First-principles data

[PET-OMat-S (machine-learned potential)] ZnNiRhLa [No. 160]: unit cell volume (hexagonal axes, Z = 3) = 233.6 Å³
[PET-OMat-S (machine-learned potential)] dihafnium silicide [No. 194]: volume of the unit cell (6 atoms) = 111.2 Å³
[r²SCAN] Y2Pt3Si [Pmc21]: unit cell volume (Z = 4) = 456.7 Å³
[r²SCAN] PbMgSSe [R3m]: cell volume (hexagonal axes) = 1123 Å³, number of formula units Z = 12